First-principles data

DFT (r2SCAN) gives tetragonal CaZr$_2$Ir$_2$ (space group I4/mmm) an average Bader volume of Ca of 14.8 Å^3, an average Bader volume of Zr of 15.7 Å^3 and an average Bader volume of Ir of 32.9 Å^3.